Calculated properties

compound  space group  theory  r2SCAN electron mean free path at room temperature [nm]
TbCoSi3  I4mm, #107  phonons alone in r²SCAN, at 300 K  9.1
C15 CaAl2  Fd-3m  phonons alone in r²SCAN, at 300 K  12.0
V2GaC  P63/mmc  phonons alone in r²SCAN, at 300 K  5.8
Y4ThAs5  I4/m, #87  phonons alone in r²SCAN, at 300 K  17.2